First-principles data

Task: estimate the PET-OMAD-S (machine-learned potential) result for La2Pt3Hg3 [Amm2].
Answer: unit cell volume (Z = 2) 353.1 Å³

Q: What does r2SCAN+rVV10 give for Fr5CuO2Te [P4/mmm]?
A: The unit cell volume is 350.4 Å³ and the number of atoms in the cell is 9.

Task: estimate the DFT-PBEsol result for Ti3Ga [I4/mmm].
Answer: unit cell volume (Z = 2) 125.7 Å³

Q: What does PBE+D3(BJ) give for Be2CdZnSe4 [Cm]?
A: The cell volume is 330.9 Å³ and the number of atoms in the cell is 16.

Task: estimate the DFT-r2SCAN result for NaYSe2 [P2/m].
Answer: unit cell volume (Z = 3) 303.4 Å³ and volume per atom 25.28 Å³

Task: estimate the DFT-PBEsol result for LaZn2Sn2 [I4/mmm].
Answer: unit cell volume (10 atoms) 228.0 Å³

Q: What does DFT-PBEsol give for Ti2HfZn3 [P4/mmm]?
A: The unit-cell volume (Z = 1) is 94.09 Å³ and the volume per atom is 15.68 Å³.

Task: estimate the rVV10 result for W2OF8 [C2/m].
Answer: unit-cell volume 342.8 Å³ and number of atoms in the cell 22